First-principles data

mBEEF predicts that RbCoO2 [P63/mmc] has a unit cell volume of 97.92 Å³ and a number of atoms in the cell of 8.
r²SCAN gives FeSiN2 [Pna21] a unit cell volume (16 atoms) of 165.4 Å³ and a volume per atom of 10.34 Å³.
r²SCAN+SOC gives ordered Sr0.5Ca0.5Al2PtPb [Amm2] a volume of the conventional unit cell of 444.9 Å³ and a number of atoms in the cell of 20.
HSE predicts that PbSbSe2I [C2/m] has a volume of the unit cell (20 atoms) of 665.2 Å³.
PET-MAD-S 1.6 (machine-learned potential) gives Zn3Sn2Te5 [C2/m] a unit-cell volume (Z = 2) of 538.7 Å³.
GGA-PBEsol gives barium hexafluorohafnate [R-3m] a unit cell volume (hexagonal axes) of 365.9 Å³, a number of atoms in the cell of 24 and a volume per atom of 15.25 Å³.
r²SCAN predicts that La2NiN3 [Immm] has a unit cell volume of 176.6 Å³ and a number of formula units Z of 2.
r²SCAN predicts that WNi3In2 [P4/mmm] has a cell volume V (6 atoms) of 86.14 Å³.
PET-OMAD-S (machine-learned potential) predicts that V6PbGe [P-6m2] has a unit-cell volume of 114.8 Å³ and a number of atoms in the cell of 8.
SevenNet-0 (machine-learned potential) gives Hf3GeO8 [Pmmm] a unit-cell volume of 144.3 Å³ and a number of atoms in the cell of 12.
r²SCAN predicts that Cu8(AsPO7)(P2O7)3 [P1] has a unit cell volume (Z = 1) of 500.3 Å³ and a volume per atom of 11.37 Å³.
r²SCAN+rVV10 gives Bi23MoAs8Te24 [Cm] a volume of the conventional unit cell (112 atoms) of 3730 Å³ and a volume per atom of 33.30 Å³.